First-principles data

When In2Mg3Sn6 (P-1, triclinic) is calculated with DFT (r2SCAN), the elastic constant C24 is 7.5 GPa, the elastic constant C25 is -0.6 GPa, the elastic constant C26 is -0.8 GPa, the elastic constant C34 is 2.8 GPa, the elastic constant C35 is 0.2 GPa and the elastic constant C36 is 3.7 GPa.
When Ba4Fe3Se10(001) (P21/c, monoclinic) (Se termination above Ba, from the bulk band edges) is calculated with hybrid DFT (HSE06), the conduction band minimum below the vacuum level is 2.62 eV.
We ran r2SCAN + SOC on mobile electrons in Ag2S3Si (P21/c, monoclinic) and found that its Seebeck coefficient (1e+18 cm⁻³ doping, 900 K) is -476 μV K⁻¹, its Seebeck coefficient (1e+19 cm⁻³ doping, 900 K) is -282 μV K⁻¹ and its Seebeck coefficient (1e+20 cm⁻³ doping, 900 K) is -120 μV K⁻¹.
When cubic CdS(100) on a chalcopyrite MgGeAs2(001) substrate is calculated with r2SCAN+rVV10 (remark: not checked against measurements), the valence-band offset (CdS minus MgGeAs2) is -0.78 eV and the conduction-band offset (CdS minus MgGeAs2) is -0.48 eV.
We ran SevenNet-0 (machine-learned potential) on Hg2Mg5S7 (I-4m2, tetragonal) and found that its atomic volume is 24.2 Å^3/atom.
When AlCu3La2Zn4 (P-4m2, tetragonal) is calculated with DFT (r2SCAN), the V_zz at the La nucleus is -4.11 ×10²¹ V/m², the (V_xx − V_yy)/V_zz at the La site is 0.88, the La NQCC (absolute value) is 20.5 MHz, the highest zero-field quadrupole resonance frequency of the La nuclei is 4.02 MHz, the V_zz at the Al nucleus is -1.73 ×10²¹ V/m² and the (V_xx − V_yy)/V_zz at the Al site is 0.00.
We ran r2SCAN+rVV10 on GaSiSe (R-3m) and found that its dω/dP of the highest-frequency phonon is 6.8 cm-1/GPa, its mode Grüneisen parameter γ(ω_max) is 0.46, its smallest Gruneisen parameter of phonon modes at 50 cm-1 and above is -0.4 and its B is 35 GPa.
We ran HSE12 on Ca4N2HBr (R-3m) and found that its calculated E_g is 3.58 eV.
When Ca2PtH4 (Pmmn) is calculated with DFT (r2SCAN), the first-order pressure coefficient of the electronic gap is -9.1 meV/GPa, the calculated volumetric deformation potential of the energy gap is 0.45 eV, the calculated V(∂E_g^dir/∂V) is 0.59 eV and the B is 49.0 GPa.
When BCl5Sc2Y2 (C2/m, monoclinic) is calculated with DFT (r2SCAN), the V_zz at the B nucleus is -0.30 ×10²¹ V/m², the (V_xx − V_yy)/V_zz at the B site is 0.37, the B NQCC (absolute value) is 0.291 MHz and the highest zero-field quadrupole resonance frequency of the B nuclei is 0.149 MHz.
When InLaOY2 (P4/mmm, tetragonal) is calculated with DFT-PBEsol, the calculated E_g is 0.00 eV.
We ran DFT (r2SCAN) on B2MgRu5Ta2 (P4/mbm, tetragonal) and found that its atomic volume is 12.9 Å^3/atom.